Simulation summary

monoclinic AgCl4HgK (space group P21/m, #11) / r2SCAN+rVV10 / 3p orbital population per K atom (occupied states) 6.0 / barycentre of the filled part of the K 3p band referenced to the valence band edge E_v -12.13 eV / 4d orbital population per Ag atom (occupied states) 9.9 / barycentre of the filled part of the Ag 4d band referenced to the valence band edge E_v -1.61 eV / 5d orbital population per Hg atom (occupied states) 10 / barycentre of the filled part of the Hg 5d band referenced to the valence band edge E_v -5.84 eV
Ca4PdGa3 (space group Pmm2) / r²SCAN / 4d orbital population per Pd atom (occupied states) 9.6 / occupied Pd 4d band centre relative to E_F -3.23 eV / 4s orbital population per Ga atom (occupied states) 1.5 / occupied Ga 4s band centre relative to E_F -6.01 eV / 4p orbital population per Ga atom (occupied states) 2.9 / occupied Ga 4p band centre relative to E_F -1.68 eV
trigonal AsCr2Te6 (space group P-31m, #162) / r2SCAN+rVV10 / 3d orbital population per Cr atom (occupied states) 4.9 / occupied Cr 3d band centre relative to E_F -2.10 eV / 4s orbital population per As atom (occupied states) 1.9 / occupied As 4s band centre relative to E_F -10.96 eV / 4p orbital population per As atom (occupied states) 3.1 / occupied As 4p band centre relative to E_F -4.04 eV
LaRhSbO6 (space group P312) / r²SCAN / 5d orbital population per La atom (occupied states) 1.0 / barycentre of the filled part of the La 5d band referenced to the valence band edge E_v -3.80 eV / 4f orbital population per La atom (occupied states) 0.2 / barycentre of the filled part of the La 4f band referenced to the valence band edge E_v -2.72 eV / 4d orbital population per Rh atom (occupied states) 6.9 / barycentre of the filled part of the Rh 4d band referenced to the valence band edge E_v -3.22 eV
tetragonal Cs4F12Mn2Pd (space group I41/amd, #141) / r2SCAN+U / 5p orbital population per Cs atom (occupied states) 6.0 / barycentre of the filled part of the Cs 5p band referenced to the valence band edge E_v -6.37 eV / 3d orbital population per Mn atom (occupied states) 4.8 / barycentre of the filled part of the Mn 3d band referenced to the valence band edge E_v -3.76 eV / 4d orbital population per Pd atom (occupied states) 8.4 / barycentre of the filled part of the Pd 4d band referenced to the valence band edge E_v -1.10 eV
NaSbTeS (space group R3m) / r2SCAN+rVV10 / 5s orbital population per Sb atom (occupied states) 1.9 / barycentre of the filled part of the Sb 5s band referenced to the valence band edge E_v -8.06 eV / 5p orbital population per Sb atom (occupied states) 2.5 / 5s orbital population per Te atom (occupied states) 1.8 / barycentre of the filled part of the Te 5s band referenced to the valence band edge E_v -10.65 eV / 5p orbital population per Te atom (occupied states) 4.5
rhombohedral Ca2In3Y2 (space group R-3m, #166) / r²SCAN / 4d orbital population per Y atom (occupied states) 2.0 / occupied Y 4d band centre relative to E_F -1.87 eV / 5s orbital population per In atom (occupied states) 1.3 / occupied In 5s band centre relative to E_F -5.59 eV / 5p orbital population per In atom (occupied states) 2.7 / occupied In 5p band centre relative to E_F -1.66 eV
orthorhombic CrH7Mg3 (space group Cmcm, #63) / r²SCAN / 3d orbital population per Cr atom (occupied states) 5.9 / occupied Cr 3d band centre relative to E_F -1.90 eV / 1s orbital population per H atom (occupied states) 1.4 / occupied H 1s band centre relative to E_F -5.08 eV
orthorhombic Co2InSc8 (space group Imm2, #44) / r²SCAN / 5p orbital population per In atom (occupied states) 3.0 / occupied In 5p band centre relative to E_F -2.23 eV
tetragonal Ag4In8La (space group I4/mmm, #139) / r²SCAN / 5d orbital population per La atom (occupied states) 2.3 / occupied La 5d band centre relative to E_F -2.22 eV / 4f orbital population per La atom (occupied states) 0.2 / occupied La 4f band centre relative to E_F -1.03 eV / 4d orbital population per Ag atom (occupied states) 9.8 / occupied Ag 4d band centre relative to E_F -5.50 eV
Tl3Sc(AsO4)2 (space group P-3m1) / r²SCAN / 4s orbital population per As atom (occupied states) 0.5 / barycentre of the filled part of the As 4s band referenced to the valence band edge E_v -8.20 eV / 4p orbital population per As atom (occupied states) 1.2 / barycentre of the filled part of the As 4p band referenced to the valence band edge E_v -4.77 eV / 2p orbital population per O atom (occupied states) 5.0 / barycentre of the filled part of the O 2p band referenced to the valence band edge E_v -2.21 eV
triclinic CdO7P2Ra (space group P-1, #2) / r²SCAN / 4d orbital population per Cd atom (occupied states) 9.9 / barycentre of the filled part of the Cd 4d band referenced to the valence band edge E_v -5.95 eV / 3p orbital population per P atom (occupied states) 1.1 / barycentre of the filled part of the P 3p band referenced to the valence band edge E_v -4.98 eV / 2p orbital population per O atom (occupied states) 5.1 / barycentre of the filled part of the O 2p band referenced to the valence band edge E_v -2.58 eV
tetragonal AlCa2Cu4Ge3 (space group P-4m2, #115) / r²SCAN / 3d orbital population per Cu atom (occupied states) 9.7 / occupied Cu 3d band centre relative to E_F -3.48 eV / 3p orbital population per Al atom (occupied states) 2.5 / occupied Al 3p band centre relative to E_F -3.38 eV / 4s orbital population per Ge atom (occupied states) 1.6 / occupied Ge 4s band centre relative to E_F -8.76 eV
IrCl4F6 (space group P21/c) / r2SCAN+rVV10 / 5d orbital population per Ir atom (occupied states) 5.8 / occupied Ir 5d band centre relative to E_F -6.00 eV / 3p orbital population per Cl atom (occupied states) 4.8 / occupied Cl 3p band centre relative to E_F -2.53 eV / 2p orbital population per F atom (occupied states) 5.4 / occupied F 2p band centre relative to E_F -4.55 eV
hexagonal AcAu2Pd3 (space group P6/mmm, #191) / r²SCAN / 5d orbital population per Au atom (occupied states) 9.6 / occupied Au 5d band centre relative to E_F -4.65 eV
monoclinic BiLiSe4Sn2 (space group P2/m, #10) / r2SCAN+rVV10 / 6s orbital population per Bi atom (occupied states) 1.9 / occupied Bi 6s band centre relative to E_F -11.12 eV / 6p orbital population per Bi atom (occupied states) 2.4 / 5s orbital population per Sn atom (occupied states) 1.9 / occupied Sn 5s band centre relative to E_F -5.98 eV / 5p orbital population per Sn atom (occupied states) 1.7